Computed values

Task: estimate the PET-OMAD-S (machine-learned potential) result for GeHfO3 (P4mm).
Answer: conventional cell volume (Z = 1) 67.24 Å³ and volume per atom 13.45 Å³

Q: What does optB86b-vdW give for CsRb2TaO8 (I-42m)?
A: The volume of the unit cell is 418.8 Å³, the number of atoms in the cell is 24 and the volume per atom is 17.45 Å³.

Q: What does r2SCAN+rVV10 give for ZnGeTeO6 (P312)?
A: The volume of the unit cell is 95.94 Å³ and the number of atoms in the cell is 9.

Task: estimate the r2SCAN+rVV10 result for VN2F2 (P4/mmm).
Answer: unit cell volume 80.20 Å³ and number of atoms in the cell 5